Simulation summary

optB86b-vdW, an upper bound run on Pm2GeBr2 in No. 166 finished: depth of the polar well = 0.0 meV per atom, barrier to reversing the polarisation = 0.0 meV per atom
r2SCAN, an upper bound run on DySbOS2 in No. 31 finished: depth of the polar well = 8.2 meV per atom